Simulation summary

Mg₂ZnAs₂ (P3m1), temperature: 900, carriers: electrons, doping: 19 | r²SCAN | AMSET electron mobility along the second-best axis at 900 K: 40 cm²/Vs | POP share of the total electron scattering rate at 900 K (pure crystal): 91 % | intrinsic electron–polar-phonon scattering rate at 900 K: 157.8 per ps | μn from AMSET at 900 K and 10¹⁹ electrons/cm³: 36 cm²/Vs | n-type electrical conductivity from AMSET at a carrier density of 10¹⁹ cm⁻³ and T = 900 K: 58 S/cm | AMSET power factor at 900 K and optimal electron doping along the most favourable axis: 38.3 μW/(cm K²)